Calculated properties

Interstitial O in Al2Ge2O7 (C2/c) was studied in r2SCAN with HSE06 band edges, where its number of singly occupied orbitals in the +1 charge state equals 1, its number of singly occupied orbitals in the 0 charge state equals 0.00, its number of singly occupied orbitals in the -1 charge state equals 1 and its number of singly occupied orbitals in the -2 charge state equals 0.00. Substitutional F on the O site in monoclinic vanadia (C2/m, no. 12) (site 4i at 0.15 0 0.48) was studied in r2SCAN+rVV10 with HSE06 band edges (remark: further charges may be stable), where its number of singly occupied orbitals in the +1 charge state equals 0.00 and its number of singly occupied orbitals in the 0 charge state equals 1.